crystal	space group	system	theory	remark	result	expt.
P63/mmc WS2(0001) on Imm2 SrSi6N8(010)	-	-	r²SCAN+rVV10	-	ideal work of separation 0.30 J m⁻²; minimum distance across the interface d$_{min}$ 3.13 angstrom; dipole-induced potential shift at the interface 0.01 eV	-
CeCs$_2$As$_2$O$_6$	C2/m	-	r²SCAN+rVV10	-	first-neighbor distance r(As–O) 1.77 angstrom; first-neighbor distance r(Ce–O) 2.25 angstrom; first-neighbor distance r(Cs–O) 3.07 angstrom	-
PdAsSe$_4$	P2/m	-	r²SCAN+rVV10	-	density of electronic states at ε$_F$ 0.43 per eV per atom	-
KLiFe2Br8	P-3	-	r²SCAN+U+rVV10	-	VB1–VB2 splitting in the spin channel of the VBM 0.00 eV	-
Ca$_2$H$_3$Br	P-3m1	at 300 K	r2SCAN	-	lattice thermal conductivity along the a axis within a single 100 nm grain 2.0 W/mK; b-axis lattice thermal conductivity of a single 100 nm grain 2.0 W/mK; intragrain lattice thermal conductivity along c for a grain size of 100 nm 1.4 W/mK	-
K2AgIrBr6	P-3m1	-	r²SCAN+rVV10	-	calculated Kane parameter E$_p$ for the transition across the lowest direct bandgap 0.00 eV	-
beta-molybdic oxide	-	CB electrons	HSE06+SOC	-	thermoelectric power at 600 K and a carrier density of 1e+18 cm⁻³ -692 μV/K; thermoelectric power at 600 K and a carrier density of 1e+19 cm⁻³ -494 μV/K; thermoelectric power at 600 K and a carrier density of 1e+20 cm⁻³ -296 μV/K; thermoelectric power at 600 K and a carrier density of 1e+21 cm⁻³ -108 μV/K	-
GaCaB$_3$O$_7$	Cmme	at 300 K	r2SCAN	-	lattice thermal conductivity along the a axis within a single 100 nm grain 5.8 W/mK; b-axis lattice thermal conductivity of a single 100 nm grain 7.1 W/mK; intragrain lattice thermal conductivity along c for a grain size of 100 nm 4.9 W/mK	-
NiPt$_4$Fe$_5$	P4/mmm	-	HSE12s	-	magnetization M 1.90 μ_B/atom	-
glassy Al–Mg–O (28.6 at.% Al, 14.3 at.% Mg and 57.1 at.% O)	-	substitutional fluorine impurity at the oxygen site, mean over sites, Fermi level at the valence band's top, against F2 molecules and O2 molecules	HSE06	this method failed its lab check; a learned potential made the glass	ΔE$_f$ (charge state +1) -3.19 eV; ΔE$_f$ (charge state 0) 1.97 eV	-
NiCdHgF$_6$	P-31c	-	r²SCAN+U	-	magnetization M 0.00 μ_B/atom	-
TiMgN$_2$	P3m1	-	rVV10	doubtful	m$_e$* 1.29 m₀	-
GaAu$_2$	P2$_1$/m	-	r2SCAN	-	⟨ε$_2$^inter⟩ (800–2500 nm) 36	-
MgAlF5	C2/c	-	r²SCAN shifted to the HSE06 gap	-	refractive index at 589 nm nearly normal to the bc plane 1.37; refractive index along the b axis at 589 nm 1.38; principal refractive index at 589 nm (axis inclined 5° to c) 1.38	-
C$_{10}$H$_8$Br$_4$CdN$_2$	P2$_1$/c	(11-2) face, terminated by H (out of C$_5$H$_4$Br), with CH (out of C$_3$NH$_2$), CBr (out of CdC$_4$H$_2$Br$_2$), C (out of C$_3$NH$_2$), C$_2$H (out of C$_5$H$_4$Br), N, HBr (out of HBr$_2$) and Cd beneath and, on the other side, terminated by Br (out of HBr$_2$), with C$_3$H$_3$Br (out of C$_5$H$_4$Br), C$_2$NH$_2$ (out of C$_3$NH$_2$), CdC$_3$H$_2$Br (out of CdC$_4$H$_2$Br$_2$), C$_2$NH (out of C$_3$NH$_2$), C$_5$H$_3$Br (out of C$_5$H$_4$Br) and N beneath	r²SCAN+rVV10	-	averaged surface energy E$_{surf}$ 0.20 J m⁻²; mean direction-averaged surface stress (tensile positive) 0.1 N/m	-
BiNa$_2$KBr$_6$	R3	-	r²SCAN+rVV10	-	density of states effective mass for electrons 2.7 m₀; effective density of states for electrons at T = 300 K 1.1e+20 cm^-3; energy of the next conduction band above the lowest one 0.09 eV; effective mass of holes 5.6 m₀; m$_{dh}$* 10 m₀; N$_V$ (300 K) 8.2e+20 cm^-3	-
anatase TiO2	I41/amd	Ca on Ti's site	DD-RSH-CAM	-	0–0 transition energy for electron capture starting from charge state -1 2.67 eV; reorganization energy for electron capture by the q = -1 defect 1.78 eV; average vibrational quantum for electron capture by a centre of charge -1 55 meV; lower limit on the Huang–Rhys factor for electron capture by a center of charge -1 32.6; classical nonradiative multiphonon (NMP) barrier for electron capture in charge state -1 0.11 eV; emission peak energy for radiative electron capture in charge state -1 0.89 eV	-
Mg14NiCoO16	Pmmm	at 300 K	r²SCAN+U	-	lattice thermal conductivity along the a axis within a single 100 nm grain 16 W/mK; b-axis lattice thermal conductivity of a single 100 nm grain 15 W/mK; intragrain lattice thermal conductivity along c for a grain size of 100 nm 13 W/mK	-
Mg2TeO5	C2/c	at 600 K	r2SCAN	-	phonon frequency below which 50% of the heat is carried 83 cm^-1; phonon frequency below which 90% of the heat is carried 280 cm^-1	-
Al$_{10}$Mn$_3$	P6$_3$/mmc	-	r2SCAN	metallic, and in good metals electrons carry most of the heat	Pugh's ductility index (B/G) 1.43; longitudinal sound velocity v$_L$ 7.27 km s⁻¹; sound velocity v$_T$ (shear mode) 4.37 km s⁻¹; average sound velocity 4.83 km s⁻¹; θ$_D$ 586 K; minimum lattice contribution to the thermal conductivity 1.5 W/mK	-
GaCdSbSe	R3m	hydrogen interstitial, in the growth that favours it most	r²SCAN+rVV10 with HSE06 band edges	-	formation energy (charge +1, Fermi level at VBM) 1.25 eV; formation energy (charge -1, Fermi level at VBM) 2.77 eV	-
La3Ag2Sn4	C2/m	-	r2SCAN	-	formation energy per atom -0.71 eV/atom	-
ordered Cd$_{0.8}$Hg$_{0.2}$Te	Imm2	-	r2SCAN	-	lowest ω$_{opt}$(Γ) (< 0 if imaginary) 21.95 cm^-1; κ$_l$,avg (300 K) 1.751 W/mK; isotropic average of the lattice thermal conductivity tensor at 300 K in the absence of isotopic disorder 1.760 W/mK	-
GaAl3As4	P63mc	-	HSE06	-	calculated direct gap E$_g$^dir 1.88 eV	Ga0.25Al0.75As (alloy, F-43m): smallest direct gap = 2.42 eV (300 K, Schottky barrier photoresponse)
Sr$_2$SBr$_2$	P-3m1	-	r²SCAN+rVV10	-	formation energy relative to the convex hull 49 meV/atom; E$_{coh}$ 4.39 eV/atom; crystal density 3.77 g/cm³	-
InSn	P4/mmm	-	r2SCAN	-	lowest ω$_{opt}$(Γ) (< 0 if imaginary) -25.94 cm^-1	-
cubic Cu6TaNbSe8	F-43m	-	r2SCAN	-	root-mean-square displacement of Cu along one axis at 0 K 0.050 angstrom; root-mean-square displacement of Ta along one axis at 0 K 0.030 angstrom; root-mean-square displacement of Nb along one axis at 0 K 0.034 angstrom; root-mean-square displacement of Se along one axis at 0 K 0.042 angstrom	-
antifluorite dilithium selenide	Fm-3m	(110) face, terminated by half a layer of Li$_2$Se, with Li$_2$Se beneath, from the bulk band edges	HSE06	-	surface electron affinity 1.87 eV	-
ZnPd$_3$Sb$_8$	R-3	-	r2SCAN	-	ω$_p$ 3.84 eV; r.m.s. Fermi speed 5.34 ×10⁵ m/s; ρλ 18.8 ×10⁻¹⁶ Ω m²; plasma frequency along the direction where it is lowest 3.78 eV; maximum plasma frequency 3.95 eV; ρ × λ (best axis) 18.5 ×10⁻¹⁶ Ω m²	-
beta-gallium sesquiselenide	-	-0.8% biaxial strain in the (001) plane	HSE06	-	calculated E$_g$ 2.12 eV	unstrained Ga2Se3 (β, Cc): band gap = 1.96 eV (300 K, indirect, electroabsorption)
Nb3VP4	P3m1	-	HSE06	-	lowest ω$_{opt}$(Γ) (< 0 if imaginary) 122.5 cm^-1	-
AgBa$_2$O$_2$F	R-3m	-	optB86b-vdW	-	formation energy per atom -2.47 eV/atom	-